DFT results

r²SCAN run on sodium dihydrogen phosphide (NaPH₂) (space group P2₁/m) finished: magnetic moment per atom = 0.00 μ_B/atom
PBEsol run on zinc-blende boron phosphide finished: hole effective mass m_h* harmonically averaged over directions = 0.277 m_e
r²SCAN run on thallium gallium fluoride Tl₃GaF₆ (space group Fm3̄m) finished: ΔH_f = -2.33 eV/atom
r²SCAN run on intermetallic LuPb₃ (space group Pmmn) finished: mass per unit volume = 11.67 g cm⁻³, energy above the convex hull of competing phases = 75 meV atom⁻¹, E_coh = 3.38 eV/atom, DOS at E_F = 0.52 per eV per atom
Quantum ESPRESSO (PBE, equivalent core) run on surface with Cl–Si(O)(O)–Si–H dimers under +0.5% strain finished: Si 2p chemical shift for the left atom = 2.75 eV, ΔBE(Si 2p, right atom) = 0.40 eV
vdW-DF-cx run on GaSc₃B₂N₆ (space group Cm) finished: hole effective mass m_h* harmonically averaged over directions = 1.027 m_e
PET-OMAD-S (machine-learned potential) run on Pb₂TeSe (space group P4/mmm) finished: B_0 = 44 GPa
a symmetry test for piezoelectricity run on lanthanum oxyselenide (La₂O₂Se) (space group P3̄m1) finished: magnitude of the longitudinal piezoelectric coefficient d_33 along c = 0.0 pC/N, maximum electromechanical coupling coefficient k_t² = 0.0 %, maximum longitudinal piezoelectric strain coefficient = 0.0 pC/N, maximum longitudinal piezoelectric stress coefficient = 0.00 C/m2, max. clamped-film piezoelectric constant e31,f = 0.00 C/m2, maximum longitudinal piezoelectric voltage coefficient = 0 mV m/N
r²SCAN run on TaNS (space group Pmmn) finished: static ε_r = 44.5
r²SCAN run on stannite-type Cu₂HgSnS₄ finished: mean atomic volume = 21.3 Å3/atom
HSE06 run on K₅Ag₂Se₂Cl₃ (space group P3̄m1) finished: calculated minimum vertical gap between the valence and conduction bands = 1.42 eV
r²SCAN+rVV10 run on BiSn₂Se₂I₃ (space group P2₁/c) finished: magnetic moment per atom = 0.00 μ_B/atom
r²SCAN run on copper nickel chloride CuNiCl₃ (space group R3̄c) finished: largest atomic magnetic moment = 1.51 μ_B, J_s = 0.00 T, energy gain of the FM state over the most stable alternative spin configuration = -77 meV per magnetic atom
PET-OMat-S (machine-learned potential) run on zinc-blende ZnSe (space group F4̄3m), ε_[001] = -1.6%, uniaxial finished: elastic strain energy = 0.862 meV atom⁻¹, uniaxial stress σ (positive in tension) = -0.723 GPa
HSE06 run on ReTeCl (space group P-1) finished: calculated E_gap = 1.52 eV
WC run on KBa2Nb3O9 (space group P-3m1) finished: ΔH_f = -2.98 eV/atom